Calculated properties

Crystal; Symmetry; Case; Theory; Remark; Result
Ba₇BrClF₁₂; No. 174; -; r²SCAN; -; theoretical band gap 6.2 eV
MgS; No. 160; T/K = 300; r²SCAN; -; "lattice thermal conductivity along the a axis within a single 100 nm grain 17 W/(m K); lattice thermal conductivity along the b axis within a single 100 nm grain 17 W/(m K); phonon thermal conductivity in the c direction inside one 100 nm grain 14 W/(m K)"
ordered GeSe₀.₈₇₅S₀.₁₂₅; No. 2; -; r2SCAN+rVV10 shifted to the HSE06 gap; -; "refractive index in the long-wavelength limit 3.48; ε∞ 12.1; n at 589 nm 4.44; double refraction at long wavelengths 0.069; Δn(589 nm) 0.412; E_onset (direct absorption, α = 1/μm) 1.92 eV"
In₂Te₃; No. 44; n-type carriers; HSE06 with spin–orbit coupling; -; "Seebeck coefficient at room temperature and a carrier concentration of 1e+18 cm⁻³ -225 μV K⁻¹; Seebeck coefficient at room temperature and a carrier concentration of 1e+19 cm⁻³ -82 μV K⁻¹; Seebeck coefficient at room temperature and a carrier concentration of 1e+20 cm⁻³ -88 μV K⁻¹"
arsenopyrite-type RuSbS; -; ruthenium vacancy defect (Vac_Ru); r2SCAN with HSE06 band edges; further charges may be stable; "(0/−) defect level above the top of the valence band 0.89 eV; (0/−) defect level below the bottom of the conduction band 0.65 eV; (−/2−) defect level above the top of the valence band 1.00 eV; (−/2−) defect level below the bottom of the conduction band 0.54 eV"
Zn2InPSe2; R3m; temperature: 300; r2SCAN+rVV10; -; "lattice thermal conductivity along the most conductive direction at room temperature (BTE, r2SCAN) 13.79 W/(m K); direction-averaged phonon thermal conductivity of the isotopically pure crystal at room temperature from the Boltzmann transport equation with r2SCAN 13.83 W/(m K); relative weight of four-phonon processes in the scattering of heat-conducting phonons at room temperature (r2SCAN Boltzmann transport) 17.3 %; mean free path above which phonons carry half of the heat at room temperature (Boltzmann transport, r²SCAN) 116.4 nm; κ_lat along the a axis at room temperature from the phonon Boltzmann equation in r2SCAN 13.79 W/(m K); lattice thermal conductivity along the b axis at room temperature (BTE, r2SCAN) 13.79 W/(m K)"
CaNa₂O₂; No. 164; -; r²SCAN; -; "volumetric mass density 2.89 g/cm^3; decomposition energy (negative if stable) 61 meV per atom; E_coh per atom 4.02 eV/atom"
CaBa₂B₆O₁₂; No. 148; -; r²SCAN; -; "square root of the c-axis mean-square displacement (MSD) of O at 298 K 0.155 Å; rms thermal displacement of O atoms normal to the c axis at 298 K 0.087 Å"
YbBO3; R-3c; -; r²SCAN; -; "length of lattice vector a 4.903 Å; c-axis length 16.10 Å"
ZrInCuTe₃; No. 63; -; r2SCAN+rVV10; -; "EF-referenced center of mass of the occupied Zr 4d partial DOS -3.03 eV; 5s-projected electron count per Te site in the occupied bands 1.7; EF-referenced center of mass of the occupied Te 5s partial DOS -11.70 eV; 5p-projected electron count per Te site in the occupied bands 4.5; EF-referenced center of mass of the occupied Te 5p partial DOS -3.27 eV"
C₉H₂₄Cl₂N₂O; No. 2; -; r2SCAN+rVV10 shifted to the HSE06 gap; -; "principal refractive index at 589 nm (32° from a) 1.58; principal refractive index at 589 nm (axis inclined 42° to c) 1.58; n (λ = 589 nm, E at 23° to b) 1.59"
TiSiGe; No. 38; under biaxial strain of -1.5% in the (010) plane; HISS; -; theoretical band gap 0.0 eV
AlInCu₂Se₂S₂; No. 1; -; r²SCAN; -; "me* (18° from c*) 0.19 m_e; effective mass of electrons in the plane perpendicular to that direction 0.16 m_e"
cubic elpasolite MnKCs₂F₆; -; -; MS2; -; incompressibility 37 GPa
RhAgF₅; No. 15; -; PBEsol+U; -; "ε∞ 3.54; ionic dielectric constant 3.26; refraction index 1.88; refractive index anisotropy (Δn) 0.089; reflectance in the transparent region below the gap 0.094; electronic polarisability 11.3 Å³ per formula unit"
diamond cubic Si; -; tin–tellurium defect pair (Sn_Si–Te_Si); HSE06; -; "binding energy for Sn_Si⁰ + Te_Si²⁺ ⇌ (Sn_Si-Te_Si)²⁺ (positive = bound) 0.18 eV; binding energy for Sn_Si⁰ + Te_Si⁺ ⇌ (Sn_Si-Te_Si)⁺ (positive = bound) 0.15 eV; binding energy for Sn_Si⁰ + Te_Si⁰ ⇌ (Sn_Si-Te_Si)⁰ (positive = bound) 0.13 eV"
SnFeNbLi; No. 216; -; r²SCAN; -; electron effective mass m* 0.48 m_e
Co2ZnSn; Fm-3m; -; r²SCAN; -; "real relative permittivity (n² − k²) at 633 nm 2.5; imaginary dielectric function ε2(633 nm) 16"
TiW; P21/m; -; r²SCAN; -; volumetric mass density 11.9 g/cm^3
Au₄Pd₄Hf; No. 139; -; r²SCAN; -; heat of formation -0.5 eV/atom
IrPdLiF₆; No. 163; -; r²SCAN; -; "nearest-neighbour bond length d(Ir–F) 2.00 Å; nearest-neighbour bond length d(Li–F) 2.00 Å; nearest-neighbour bond length d(Pd–F) 2.20 Å"
B2 CoTi; No. 221; shear strain of +4.5% between the [001] and [110] directions; MEAM (force field); -; lowest zone-center optical phonon frequency (negative if imaginary) 284.9 cm-1
MgPd2In6; C2/m; -; r²SCAN; -; "nearest-neighbour bond length d(Mg–Pd) 2.67 Å; nearest-neighbour bond length d(Pd–In) 2.71 Å"
Ba3FeWN5; P-1; -; r²SCAN; -; "volumetric mass density 6.48 g/cm^3; decomposition energy (negative if stable) -30 meV per atom; E_coh per atom 5.24 eV/atom"
strontianite (SrCO₃); No. 62; -; HSE06; -; theoretical smallest direct band-gap energy Eg,dir 6.46 eV
ordered In₀.₂Ga₀.₈; No. 139; -; r²SCAN; -; "absorption cross section per particle volume (C_abs/V) for a small sphere immersed in water, 400 to 700 nm 5.3 μm²/μm³; absorption cross section per particle volume (C_abs/V) for a small sphere immersed in water, 700 to 1350 nm 1.9 μm²/μm³"
PdGeBi; No. 12; (001) slab, 15.0 Å thick film; r²SCAN; -; "average nearest-neighbor distance ⟨dNN⟩ 2.614 Å; z_max − z_min of the slab's atomic positions 12.92 Å; min. internuclear distance 2.500 Å"
La2In2Sn; Cmcm; -; r²SCAN; -; net spin magnetic moment including spin–orbit interaction 0.37 μB per formula unit
VOF₂; No. 5; -; r2SCAN+U; -; heat of formation -2.9 eV/atom
amorphous Ge₀.₂₅Sb₀.₁₈S₀.₅₇; -; -; r2SCAN+rVV10; a learned potential made the glass; specific mass 3.63 g/cm^3
GaCu₅BaP₂; No. 123; -; r²SCAN; -; "reflectivity for light of wavelength 450 nm 40 %; reflectivity for light of wavelength 550 nm 38 %; reflectivity for light of wavelength 633 nm 41 %; reflectivity for light of wavelength 650 nm 41 %"
Cr(110) deposited on In₂O₃(110); -; -; r2SCAN+rVV10; -; "shortest nearest-neighbor distance across the interface 1.87 Å; interface dipole Δ 0.71 eV"